Computed values

formula; space group; functional; result
La2BeGeO6; Fm-3m; HSEsol; "computed min. direct gap 4.99 eV; density ρ 7.33 g cm⁻³; formation energy with respect to competing phases 128 meV per atom"
Fe2NbO24P6Ti3; P1; HSE06; computed min. direct gap 1.48 eV
gamma-CsI3Pb; -; SCAN; computed min. direct gap 1.95 eV
As3Sr; C2/m; HSE06; "computed min. direct gap 0.65 eV; computed energy gap including spin-orbit interaction 0.46 eV; density ρ 5.05 g cm⁻³; formation energy with respect to competing phases 19 meV per atom"